Calculated properties

crystal  space group  functional  remark  magnetic moment [μB per formula unit]
Ti3Rh2Au2  I4/mmm  r²SCAN  the magnetic order is undecided  1.52
BaMg$_2$Pt$_2$  I4/mmm, tetragonal  r²SCAN  -  0.00
FeIr$_2$Co  Pmmn, orthorhombic  vdW-DF-cx  another spin order may be lower  2.21
MnP-type NiSi  Pnma, orthorhombic  r²SCAN  -  0.00
Mn$_3$Si  Pm-3n, cubic  PBEsol+SOC  other calculations of this phase find no net moment  1.63
CuCo$_2$FeS$_4$  C2, monoclinic  r²SCANh  -  0.00
VMoCo$_2$  Fm-3m, cubic  r²SCAN  -  4.7
Sr$_{24}$Sb$_8$(BTeO$_2$)(BO$_3$)$_7$  Amm2, orthorhombic  r²SCANh  -  0.00
TiFeCoGe  F-43m, cubic  GGA-PBEsol  other calculations of this phase find no net moment  1.00
CsLi$_2$ScO$_3$  Ama2, orthorhombic  r²SCAN  -  0.00
LaCrC2  Amm2  LDA  other calculations of this phase find no net moment  1.06
Na$_2$TiTeO$_6$  R3, rhombohedral  r²SCAN+rVV10  -  0.00
SbNiO3  R3c  LDA  not the ground state  1.62
KNaSb2S4  C2  r²SCAN  -  0.00
HfSnO3  Pbam  r²SCAN  -  0.00
KSnMoF$_6$  P3, trigonal  r²SCAN+U  -  0.00
FeCu$_7$  I4/mmm, tetragonal  HSE  another spin order may be lower  3.43
Cs$_4$BeP$_2$  C2/m, monoclinic  r²SCAN+rVV10  -  0.00
Pb$_2$CoZnO$_2$Se$_2$  P3m1, trigonal  GGA-PBEsol  not the ground state  2.76
In$_3$P$_2$SBr  Pmn2$_1$, orthorhombic  r²SCAN+rVV10  -  0.00
CsSnCl3  Cmcm  r²SCAN+rVV10  -  0.00
FeS  P6$_3$mc, hexagonal  r²SCAN  -  0.00
TlInF$_6$  R-3, rhombohedral  optB86b-vdW  -  0.00
Mo$_2$Se$_3$S$_4$  C2, monoclinic  r²SCAN+rVV10  -  0.00